DFT results

Within DFT (r2SCAN), Sr6Au3P (space group P21/c) is found to have an atomic volume of 35 Å³ per atom.